Simulation summary

compound, space group, functional, remark, result
monoclinic intermetallic TiNbCu₂, No. 10, PET-OMat-S (machine-learned potential), -, unit cell volume (8 atoms) 117.6 Å³; volume per atom 14.70 Å³
orthorhombic lanthanum nickel silver germanide (La₂NiAgGe₄), No. 38, SevenNet-0 (machine-learned potential), -, unit cell volume 337.9 Å³; number of atoms in the cell 16
tetragonal intermetallic PtAgZn₂, No. 123, r2SCAN, -, unit cell volume (4 atoms) 59.60 Å³
hexagonal intermetallic WPb₂, No. 181, SevenNet-0 (machine-learned potential), doubtful: it relaxed to a cell whose proportions differ from the given one's by over 8%, unit cell volume 220.7 Å³; number of atoms in the cell 9
tetragonal intermetallic VAg₆Al₂, No. 139, r2SCAN, -, unit cell volume (Z = 2) 294.1 Å³
trigonal InGeS₃, No. 162, r2SCAN+rVV10, -, unit cell volume 224.9 Å³; number of atoms in the cell 10
Ca2Al2SiO7, P-421m, r2SCAN, -, unit cell volume 296.2 Å³; number of formula units Z 2; volume per atom 12.34 Å³
monoclinic intermetallic FeCo₂Pt₄Ni, No. 10, PBEsol, -, unit cell volume 104.2 Å³; number of atoms in the cell 8
tetragonal MoRb₂I₄Br₂, No. 139, BEEF-vdW, -, unit cell volume (18 atoms) 753.4 Å³; volume per atom 41.85 Å³
monoclinic Nb₂Cs₃AsSe₁₁, No. 9, PBE0, -, unit cell volume 2292 Å³; number of atoms in the cell 68
orthorhombic calcium magnesium telluride (CaMg₂Te₃), No. 63, PET-OMAD-S (machine-learned potential), -, unit cell volume 805.5 Å³; number of atoms in the cell 24
rhombohedral HgCd₃S₂Se₂, No. 160, SevenNet-0 (machine-learned potential), -, unit cell volume (hexagonal axes) 680.2 Å³; number of atoms in the cell 24; volume per atom 28.34 Å³